When GaCl2I (No. 12) (under 4.5 GPa) is calculated with r2SCAN+rVV10, the calculated direct band gap is 3.484 eV. When Cd3Be2Se5 (No. 44) is calculated with r2SCAN0, the calculated direct band gap is 3.101 eV. When GeSi3C3Sn (No. 8) ((010)-plane biaxial strain: +1%) is calculated with HSE12s, the calculated direct band gap is 0.713 eV. We ran r2SCAN on LiNbOsPb (F-43m) (on the lattice of LiNbOsSn) and found that its calculated direct band gap is 1.523 eV.